DFT results

At the DFT-r2SCAN level, Cs3Mo3Se4 in P63/m shows a cell volume V of 762.2 Å³ and a number of atoms in the cell of 20.
At the DFT-r2SCAN level, La2InN in P63/mmc shows a unit cell volume (8 atoms) of 206.1 Å³.
At the r2SCAN+D3(BJ) level, 4H-SnS2 shows a unit cell volume of 137.8 Å³ and a number of atoms in the cell of 6.
According to MACE-MPA-0+D3(BJ) (machine-learned potential), Mg4CdHgSe6 in P1 has a unit-cell volume of 325.2 Å³ and a number of formula units Z of 1.
At the r2SCAN+rVV10 level, Zr7Se8S6 in P-3 shows a unit cell volume of 519.5 Å³, a number of atoms in the cell of 21 and a volume per atom of 24.74 Å³.
According to DFT-r2SCAN, Ag7Cu in Fmmm has a conventional cell volume (32 atoms) of 531.5 Å³ and a volume per atom of 16.61 Å³.
According to DFT (LDA), TiIrO3 in R3c has a unit cell volume (hexagonal axes) of 308.6 Å³, a number of formula units Z of 6 and a volume per atom of 10.29 Å³.
According to DFT-r2SCAN, Tl2MgRh3O8 in P63/mmc has a volume of the conventional unit cell (Z = 2) of 394.5 Å³.
According to DFT-r2SCAN, Li7N2F in Cm has a cell volume V (Z = 2) of 220.6 Å³ and a volume per atom of 11.03 Å³.
At the DFT-PBEsol level, ZrTiMn2Cu8Ga4 in I4/mmm shows a volume of the unit cell of 424.9 Å³, a number of atoms in the cell of 32 and a volume per atom of 13.28 Å³.
At the r2SCAN+D3(BJ) level, Pt2STe3 in C2/m shows a volume of the unit cell of 618.7 Å³, a number of formula units Z of 4 and a volume per atom of 25.78 Å³.
At the DFT-r2SCAN level, SnCd5Se3TeS2 in Cm shows a unit cell volume (24 atoms) of 566.8 Å³ and a volume per atom of 23.62 Å³.
At the PET-OMat-S+D3(BJ) (machine-learned potential) level, Br in I-43m shows a volume of the unit cell (16 atoms) of 849.3 Å³.
According to r2SCAN+SOC, V4GaGeC2 in P-6m2 has a volume of the conventional unit cell (8 atoms) of 94.04 Å³.
At the DFT-r2SCAN level, Ti3Pd5 in P4/mmm shows a cell volume V of 123.2 Å³ and a number of atoms in the cell of 8.
According to PET-OMat-S (machine-learned potential), HgMoNi2 in P4/mmm has a volume of the conventional unit cell of 57.78 Å³, a number of formula units Z of 1 and a volume per atom of 14.44 Å³.